Ba2Sb3 (Immm) by r2SCAN+rVV10 → bare Drude plasma energy 3.80 eV, smallest principal value of unscreened ħω_p 0.71 eV, lowest plasmon energy 10.89 eV, total solar absorptance of an opaque surface 52 %, hyperbolic bandwidth 0.45 eV
AlVMn$_2$ (P4/mmm, #123) by r²SCAN → real part of the dielectric constant at a wavelength of 633 nm 6.7, imaginary part of the dielectric function at 633 nm 16
NO$_2$BF$_4$ (P2$_1$/c, #14) by r2SCAN+rVV10 → EFG V$_{zz}$ (B) 0.022 ×10²¹ V/m², asymmetry parameter of the electric field gradient at B 0.95, magnitude of e²qQ/h at the B site 0.022 MHz, highest nuclear quadrupole resonance frequency of boron 0.012 MHz, EFG V$_{zz}$ (N) -0.48 ×10²¹ V/m², asymmetry parameter of the electric field gradient at N 0.36
W$_2$ScLiO$_8$ (C2/c, #15) by r²SCAN → electron effective mass m$_e$* at 16° from the (001) normal 2.1 m_0, electron mass parallel to the b-axis 3.4 m_0, electron effective mass in a direction tilted 16 degrees from the a axis 6.0 m_0